Simulation summary

Calculations on CuCrTeO₆ in P4₂nm with HSE06 yield a calculated bandgap energy of 0.92 eV.

Calculations on a statistically disordered mixed crystal of SrInYO₄ in Pnma with HSE06 yield a calculated bandgap energy of 4.47 eV.

Calculations on Ir₂NiCu₂Al₅ in Cm (+3% biaxial strain parallel to (010)) with HSE12s yield a calculated bandgap energy of 0.00 eV.

Calculations on MgGa₂Te₄ in I4̄ with GW (G0W0 from r2SCAN) yield a calculated bandgap energy of 2.58 eV.

With r²SCAN, we obtain for SrCaTb2Co2Ru2Si4 in P2221 (remark: 4f levels left out) a calculated bandgap energy of 0.00 eV.

Calculations on TlPb8O4Br9 in P4/n with HSE06 yield a calculated bandgap energy of 3.70 eV.

With HSE06, we obtain for Sr₁₂Ag₂TlIn in Cmmm a calculated bandgap energy of 0.00 eV.

Measurements on CeRuSiH (P4/nmm) find a band gap of 0 eV (a metal, no gap). Calculations on CeRuSiH in P4/nmm with r²SCAN yield a calculated bandgap energy of 0.00 eV.